Computed values

PBEsol run on Sn4Pb2S3Te3 [Pm] finished: conventional cell volume = 337.4 Å³, number of formula units Z = 1, volume per atom = 28.11 Å³
PET-OMAD-S (machine-learned potential) run on Ti3HfSi4 [Pmmm, no. 47] finished: conventional cell volume = 119.5 Å³, number of formula units Z = 1
r2SCAN+U run on Tc2NiO5 [Cc, no. 9] finished: conventional cell volume = 349.8 Å³, number of atoms in the cell = 32, volume per atom = 10.93 Å³
r2SCAN run on Ni2CoSi4 [R-3m, no. 166] finished: conventional cell volume (hexagonal axes, Z = 3) = 266.6 Å³, volume per atom = 12.70 Å³
r2SCAN run on MgC4O4 [C2/m, no. 12] finished: conventional cell volume (Z = 2) = 196.0 Å³
SevenNet-0 (machine-learned potential) run on RhRbCs2O6 [Fm-3m, no. 225] finished: conventional cell volume (Z = 4) = 855.3 Å³
HISS run on Ga4FeSc2Ge2 [I4/mmm, no. 139] finished: conventional cell volume (Z = 2) = 302.6 Å³, volume per atom = 16.81 Å³
HSE06 run on AlAuPtSc [F-43m, no. 216] finished: conventional cell volume = 268.8 Å³, number of formula units Z = 4
r2SCAN+rVV10 run on NpCe3Rb3S8 [R-3m, no. 166] finished: conventional cell volume (hexagonal axes, 45 atoms) = 1395 Å³
r2SCAN run on BiYTe [P4/nmm, no. 129] finished: conventional cell volume = 179.8 Å³, number of formula units Z = 2
r2SCAN+rVV10 run on Pt2CoFe [Imm2, no. 44] finished: conventional cell volume (Z = 4) = 215.8 Å³, volume per atom = 13.49 Å³
PET-OMAD-S+D3(BJ) (machine-learned potential) run on GaAlNP [P3m1] finished: conventional cell volume = 58.57 Å³, number of formula units Z = 1